At the HSE06 + SOC level, orthorhombic HgGeS in Pmmn, No. 59 shows an undoped Seebeck coefficient at 300 K in the density-of-states scattering model of -16 uV/K, an undoped Seebeck coefficient at 600 K in the density-of-states scattering model of -19 uV/K and an undoped Seebeck coefficient at 900 K in the density-of-states scattering model of -12 uV/K.

According to r²SCAN+rVV10, Cu6NbVTe8 in P-42m has an abs(C_Q) for V of 0.076 MHz and a highest nuclear quadrupole resonance frequency of vanadium of 0.016 MHz.